Simulation summary

Calculations on C₄Cl₃CoO₄Si (R3, #146) (ε = +1.5% along [11-20], all other strain components zero) with HSE06+BSE yield a lowest bright exciton energy of 3.077 eV.
With HSE06+BSE, we obtain for C10H14O4Pt (P-1) a lowest bright exciton energy of 2.910 eV.